First-principles data

Formula & Symmetry & Theory & Remark & net magnetic moment μ [μB per atom] \\
\hline
anti-CdI2-type disilver fluoride & - & r2SCAN & - & 0.0 \\
Li$_2$(IO$_3$)$_2$(O$_2$) & P1 & r2SCAN & the magnetic order is undecided & 0.1 \\